{"compound": "InMoO3", "space_group": "R32", "system": "start: HSE06", "method": "spin-polarised G0W0@HSE06", "margin from the conduction edge up to the lowest empty d level by G0W0 from HSE06 [eV]": 1.32}